BaAl2 (space group P4/nmm, no. 129) by PET-OMAD-S (machine-learned potential) -> unit-cell volume 168.1 Å³, number of atoms in the cell 6